DFT results

β-SnSe, Sn 3d5/2 core level
functional: HSE06
electron binding energy with the valence band edge E<sub>v</sub> taken as zero: 482.95 eV

MgInMoO4 [Imma], Mo 3d5/2 core level
functional: HSE06
electron binding energy with the valence band edge E<sub>v</sub> taken as zero: 227.43 eV

breathing pyrochlore CuInCr<sub>4</sub>S<sub>8</sub>, Cu 2p3/2 core level
functional: HSE06
electron binding energy with the valence band edge E<sub>v</sub> taken as zero: 928.99 eV

Cu2CdSiS4 [Pmn21], S 2p core level, reference: 2H-TaS2, in space group 194
functional: r²SCAN
electron binding energy with the valence band edge E<sub>v</sub> taken as zero: 162.31 eV
core-level shift: 1.50 eV
initial-state component of the XPS chemical shift: 0.82 eV
final-state screening contribution to the chemical shift: 0.68 eV

monoclinic BaFe<sub>2</sub>S<sub>3</sub> [#6], Ba 3d5/2 core level
functional: HSE06
electron binding energy with the valence band edge E<sub>v</sub> taken as zero: 776.03 eV

triclinic Ca<sub>5</sub>Ge<sub>3</sub>O<sub>11</sub> [#2], O 1s core level, reference: IrO2, in space group 136
functional: r²SCAN
electron binding energy with the valence band edge E<sub>v</sub> taken as zero: 528.45 eV
core-level shift: -1.55 eV
initial-state component of the XPS chemical shift: -3.63 eV
final-state screening contribution to the chemical shift: 2.08 eV

tetragonal Al<sub>2</sub>WO<sub>6</sub> [#136], W 4f core level, reference: tungsten, in space group 229
functional: r²SCAN
electron binding energy with the valence band edge E<sub>v</sub> taken as zero: 33.92 eV
core-level shift: 2.52 eV
initial-state component of the XPS chemical shift: 1.08 eV
final-state screening contribution to the chemical shift: 1.44 eV

monoclinic C<sub>6</sub>H<sub>11</sub>N<sub>9</sub>O<sub>10</sub> [#4], C 1s core level, reference: graphite, in space group 194
functional: r²SCAN
electron binding energy with the valence band edge E<sub>v</sub> taken as zero: 285.30 eV
core-level shift: 0.90 eV
initial-state component of the XPS chemical shift: -0.70 eV
final-state screening contribution to the chemical shift: 1.60 eV

monoclinic In<sub>3</sub>GaN<sub>4</sub> [#8], In 3d5/2 core level
functional: HSE06
electron binding energy with the valence band edge E<sub>v</sub> taken as zero: 440.07 eV

α-SnS, S 2p core level, reference: 2H-TaS2, in space group 194
functional: r²SCAN
electron binding energy with the valence band edge E<sub>v</sub> taken as zero: 161.15 eV
core-level shift: 0.34 eV
initial-state component of the XPS chemical shift: 0.30 eV
final-state screening contribution to the chemical shift: 0.05 eV

zircon-type YVO<sub>4</sub>, O 1s core level
functional: HSE06
electron binding energy with the valence band edge E<sub>v</sub> taken as zero: 526.43 eV

theta-Al<sub>2</sub>O<sub>3</sub>, Al 2p3/2 core level
functional: HSE06
electron binding energy with the valence band edge E<sub>v</sub> taken as zero: 71.27 eV